At the r²SCAN+rVV10 with HSE06 band edges level, tetragonal CuInS2(110)/cubic TiPtSn(110) shows a hole barrier from CuInS2 into TiPtSn of -0.602 eV and an electron barrier from TiPtSn into CuInS2 of -0.619 eV.
According to DFT (r2SCAN), LiAlGe2Si7As2 (No. 160) has a theoretical density of 3.17 g/cm^3, a decomposition energy ΔEd (compound minus competing phases) of 46 meV/atom, an E_coh of 4.10 eV/atom and an electronic density of states at the Fermi level N(EF) of 0.05 per eV per atom.
According to DFT (r2SCAN), Zr5FePb3 (P63/mcm) has a B0 of 106 GPa.
According to DFT (r2SCAN), Sc6CuIn2 (P-62m) has a shear modulus μ of 43.4 GPa, a Young's modulus of 108 GPa, a Poisson's ratio σ of 0.25, a theoretical density of 4.62 g/cm^3, an incompressibility K of 71.0 GPa and an elastic anisotropy (universal index) of 0.14.
According to DFT (r2SCAN), the (001) surface of Nd5Ga3 (I4/mcm) (ending in half a plane of Ga over 2 Nd) has a direction-averaged surface stress (tensile positive) of 0.2 N/m.
According to RS-DDH, Tl3In2Cl2Br3 (No. 8) ((001) biaxial strain, ε = +1.2%) has a calculated direct band gap of 3.182 eV.
According to DD-r²SCANH+SOC, La3TiO4Cl5 (No. 62) has a calculated energy gap of 5.94 eV.
According to r²SCAN+rVV10 on a learned potential's paths, Sr_i diffusion in strontium bismuth oxide (Sr4Bi2O) (No. 139) (ion charge: 2, path: the easiest) has a migration barrier Em of 0.71 eV.
According to r²SCAN+rVV10, a fluorite-type PtIn2(110)/orthorhombic AlO2H(100) junction (remark: this method failed a lab check: work of separation) has a work per unit area to separate the interface into two free surfaces of 0.37 J/m^2.
According to DFT (r2SCAN), Hf2CuAuGa2 intermetallic (No. 156) has a L* of 77, a colour parameter a* of 0.00, a b* coordinate in CIELAB colour space of 4 and a CIELAB chroma of 4.
According to hybrid DFT (HSE06), CoPS (No. 61) has a calculated minimum direct band gap of 2.15 eV and a calculated band gap with SOC of 1.89 eV. As measured, CoPS (pyrite-type derivative, tetragonal) has a band gap of 0.4 eV (298 K).
According to DFT (r2SCAN), K2Pt(CO3)2 (No. 12) has a NN C–O separation of 1.24 Å, a NN Pt–O separation of 2.03 Å and a NN K–O separation of 2.72 Å.